Formula & Space group & Method & Remark & Result \\
\hline
Pb2HgS2Te & I-4m2 & PET-OMat-S (machine-learned potential) & - & conventional cell volume (12 atoms) 437.1 Å³ \\
CaNiVO5 & C2/c & r²SCAN+U & - & cell volume V (Z = 4) 379.2 Å³; volume per atom 11.85 Å³ \\
Ag2Zn & I4/mmm & optB88-vdW & - & unit-cell volume (Z = 2) 102.8 Å³ \\
Mg3ZnTe4 & P-43m & PET-OMat-S (machine-learned potential) & - & unit cell volume 266.5 Å³; number of formula units Z 1; volume per atom 33.31 Å³ \\
Sc2AlB2 & Cmmm & DFT-r2SCAN & - & volume of the conventional unit cell 134.8 Å³; number of atoms in the cell 10 \\
Y3InSe6 & Cmc21 & r²SCAN+rVV10 & - & unit-cell volume (40 atoms) 1064 Å³ \\
GaAl2N2As & I-4m2 & PET-OMAD-S (machine-learned potential) & - & unit cell volume 169.3 Å³; number of formula units Z 2 \\
GdPdAl3 & I4mm & DFT-r2SCAN & - & volume of the unit cell (10 atoms) 192.0 Å³; volume per atom 19.20 Å³ \\
fergusonite LaNbO4 & C2/c & DFT-r2SCAN & - & unit-cell volume (Z = 4) 335.8 Å³; volume per atom 13.99 Å³ \\
ErHgSn & F-43m & DFT-PBEsol & - & cell volume V (Z = 4) 320.8 Å³ \\
ordered VW0.5Mo0.5Se4 & P-6m2 & rev-vdW-DF2 & - & cell volume V (12 atoms) 243.6 Å³; volume per atom 20.30 Å³ \\
RbCu3SSe & P3m1 & DFT-r2SCAN & - & unit cell volume 156.4 Å³; number of atoms in the cell 6 \\
ordered Hg0.5Cd0.5Te0.25Se0.75 & C2 & r²SCAN+rVV10 & - & volume of the conventional unit cell (16 atoms) 481.6 Å³ \\
Co3Al2Si3O12 & Ia-3d & revPBE+D3 & D3 may have made this false & volume of the unit cell 1510 Å³; number of atoms in the cell 160 \\
zeta′-Au5Sn & - & MACE-MPA-0 (machine-learned potential) & - & cell volume V (hexagonal axes, Z = 3) 342.1 Å³ \\
Sr2Ru3O8 & C2/m & MACE-MPA-0 (machine-learned potential) & - & unit-cell volume (Z = 2) 367.5 Å³ \\